{"formula": "Ti4Al2CO", "sg": "#164", "xc": "r²SCAN", "lightness in the CIE L*a*b* color space": 76, "CIE a*": -3, "CIE 1976 b* coordinate": 6, "C* (CIELAB color)": 6}
{"formula": "PbMnCl5", "sg": "#15", "xc": "r²SCAN+U+rVV10", "hole effective mass at 18 degrees from the crystallographic c direction [m0]": 0.71, "b-axis hole effective mass [m0]": 1.7, "hole effective mass at 18° from the a* axis [m0]": 2.8}
{"formula": "Er3Au3Sb4", "sg": "#220", "xc": "r²SCAN", "B/G": 2.07, "longitudinal wave velocity [km/s]": 3.66, "vt [km/s]": 1.99, "vm [km/s]": 2.22, "Debye temperature (ΘD) [K]": 229, "minimum lattice thermal conductivity [W m⁻¹ K⁻¹]": 0.51}
{"formula": "InGaWO6", "sg": "#163", "case": "uniaxially strained by -1.5% along [0001]", "xc": "HSE06+BSE", "binding energy Eb of the lowest-energy direct exciton [eV]": 0.618, "lowest bright exciton energy [eV]": 3.728, "refractive index n at 589 nm with electron-hole interaction": 2.389}
{"formula": "SrBi2O6", "sg": "#162", "case": "Cr-for-Bi substitution, μi fixed by the host's decomposition phases", "xc": "r²SCAN with HSE06 band edges", "formation energy with the Fermi level at midgap [eV]": 2.07}
{"formula": "In2Ga2As3Sb", "sg": "#156", "case": "uniaxially strained by -1.6% along [1-100]", "xc": "r²SCAN", "lattice parameter along the a axis [Å]": 4.184, "c [Å]": 14.08, "ρ [g/cm^3]": 5.506, "mean nearest-neighbor separation [Å]": 2.548, "shortest Sb–X distance (X in the first shell) [Å]": 2.729, "d_max from Sb to its first coordination shell [Å]": 2.817}
{"formula": "La2SiO4Se", "sg": "#57", "case": "missing Se atom", "xc": "r²SCAN with HSE06 band edges", "remark": "further charges may be stable", "number of unpaired electrons in the +2 charge state": 0.00, "number of unpaired electrons in the +1 charge state": 1, "number of unpaired electrons in the 0 charge state": 0.00}
{"formula": "YCo2Zn", "sg": "#160", "xc": "WC", "magnetic moment [μB per atom]": 0.53}
{"formula": "SrZnPF", "sg": "#129", "case": "neutral missing F atom, F-rich limit", "xc": "r²SCAN", "E_form [eV]": 6.51}
{"formula": "RbTbSnBr6", "sg": "P312", "xc": "r²SCAN+rVV10", "conduction-band density-of-states effective mass [m0]": 2.2, "Nc at room temperature [cm^-3]": 8.4e+19, "energy of the next conduction band above the lowest one [eV]": 0.16, "hole mass [m0]": 4.9, "density-of-states mass md* for holes [m0]": 5.5, "NV (300 K) [cm^-3]": 3.3e+20}
{"formula": "ZrI3", "sg": "#59", "xc": "BEEF-vdW", "computed band-gap energy [eV]": 0.26}
{"formula": "FrK2Au3Sb2", "sg": "#166", "xc": "r²SCAN+rVV10 shifted to the HSE06 gap", "ordinary index no at 589 nm (E ⊥ c)": 4.42, "refractive index along the c axis at 589 nm": 4.65}
{"formula": "BiSb3S6", "sg": "#6", "xc": "rVV10", "lowest zone-center optical phonon frequency (negative if imaginary) [cm^-1]": 46.45}
{"formula": "Mg3Y4Ga", "sg": "P4/mmm", "case": "In substituting for Mg (next to 6 Mg and 8 Y), 1 in 12", "xc": "GGA-PBEsol", "substitution energy E_sub [eV]": -1.15}
{"formula": "BaBi2O5", "sg": "#63", "case": "hole carriers", "xc": "r²SCAN with spin–orbit coupling", "remark": "The undoped crystal's own electrons and holes change the coefficient by 10 μV/K or more up to 10²⁰ per cm³ at 300 K, up to 10²¹ at 600 K and up to 10²¹ at 900 K, and the second set's often at heavier doping and lower temperature too. Those values, of which some even have their sign reversed, hang on the overlap, and on giving electrons and holes the same relaxation time. r2SCAN can close a real gap. HSE06 gives these bands no gap", "thermopower at 600 K for a doping level of 1e+18 cm⁻³ [uV/K]": -13, "thermopower at 600 K for a doping level of 1e+19 cm⁻³ [uV/K]": -9, "thermopower at 600 K for a doping level of 1e+20 cm⁻³ [uV/K]": 31, "thermopower at 600 K for a doping level of 1e+21 cm⁻³ [uV/K]": 110}
{"formula": "Ti2RhGe2", "sg": "#12", "xc": "r²SCAN", "unscreened plasma frequency [eV]": 2.85, "RMS Fermi velocity [×10⁵ m/s]": 2.66, "electrical resistivity times electron MFP [×10⁻¹⁶ Ω m²]": 17.6, "smallest principal plasma frequency [eV]": 2.69, "maximum Drude plasma frequency [eV]": 3.12, "ρλ along the most favorable axis [×10⁻¹⁶ Ω m²]": 15.0}